{"compound": "LiCa2IO6", "space_group": "R-3", "method": "a learned potential, harmonic, on a structure that the potential relaxed and DFT didn't", "MLIP-predicted lowest ω_opt(Γ) (< 0 if imaginary) [cm^-1]": 27, "highest Γ-point phonon frequency without LO-TO splitting (machine-learning potential) [cm^-1]": 762, "lowest phonon frequency at cell-doubling wavevectors from a machine-learning potential (negative if imaginary) [cm^-1]": 40, "frequency of the most unstable phonon mode with a machine-learned interatomic potential (negative, or 0 if all modes are stable) [cm^-1]": 0, "upper limit of the phonon spectrum predicted by an ML potential [cm^-1]": 814, "⟨ω_ph⟩ (ML potential) [cm^-1]": 371}